First-principles data

SrAgSi3 (No. 107)
functional: r2SCAN
softest optical mode frequency at q = 0 (negative if unstable): 104.5 1/cm

Cd2Sn2As2PSb (No. 5)
functional: PET-OMAD-S (machine-learned potential)
transverse wave speed c_T in a polycrystalline solid: 2.085 km/s
Debye temperature from elastic constants: 226.7 K

glassy 38.5Al2O3·51.9SiO2·9.6Ta2O5
functional: r²SCAN+rVV10
remark: a learned potential made the glass; this method failed its lab check; its conductivities tend to be low
harmonic (Allen-Feldman) thermal conductivity at 100 K: 0.404 W m⁻¹ K⁻¹
harmonic (Allen-Feldman) thermal conductivity at 150 K: 0.586 W m⁻¹ K⁻¹
harmonic (Allen-Feldman) thermal conductivity at 200 K: 0.718 W m⁻¹ K⁻¹
harmonic (Allen-Feldman) thermal conductivity at 250 K: 0.815 W m⁻¹ K⁻¹
harmonic (Allen-Feldman) thermal conductivity at 400 K: 0.984 W m⁻¹ K⁻¹
harmonic (Allen-Feldman) thermal conductivity at 500 K: 1.04 W m⁻¹ K⁻¹

HfAuGa (No. 216), +2% biaxial strain in the (001) plane
functional: HSE06
theoretical minimum direct energy gap: 1.154 eV

(20-1)-oriented Li4Ca2MgSi2N6 surface (No. 12), Li2Si termination above 2 N
functional: r2SCAN
surface energy per unit area: 0.81 J/m^2

V6Mo3MnCr2 (No. 65), +2.4% uniaxial strain along [010]
functional: PBEsol
softest optical mode frequency at q = 0 (negative if unstable): 148.4 1/cm

AlNbO4 (Pbcn), holes
functional: r²SCAN + spin-orbit coupling
thermopower S with 1e+18 carriers/cm³ at room temperature: 630 μV K⁻¹
thermopower S with 1e+19 carriers/cm³ at room temperature: 432 μV K⁻¹
thermopower S with 1e+20 carriers/cm³ at room temperature: 240 μV K⁻¹
thermopower S with 1e+21 carriers/cm³ at room temperature: 96 μV K⁻¹

CaAu2Zn2 (P4/nmm)
functional: r2SCAN
elastic constant C11: 75.5 GPa
elastic constant C12: 75.0 GPa
elastic constant C13: 83.0 GPa
elastic constant C33: 109 GPa
elastic constant C44: 18.3 GPa
elastic constant C66: 15.4 GPa

La2Co2SnSi (P4mm)
functional: r2SCAN
ε′(633 nm): 5.3
Im(ε) at 633 nm: 14

K2PbBi2 (No. 12)
functional: r²SCAN+rVV10
d_NN(Bi–Bi): 3.07 Å
Pb–Bi nearest-neighbor distance: 3.11 Å
K–Bi nearest-neighbor distance: 3.58 Å

GaAlAs2 (P3m1), +1% biaxial strain in the (0001) plane
functional: PBEsol
theoretical minimum direct energy gap: 0.585 eV

MgV2O6 (No. 38)
functional: r2SCAN
remark: signs depend on the cell's orientation
second harmonic generation (SHG) coefficient d31: -1.58 pm/V
second harmonic generation (SHG) coefficient d33: -0.96 pm/V
second harmonic generation (SHG) coefficient d32: -0.24 pm/V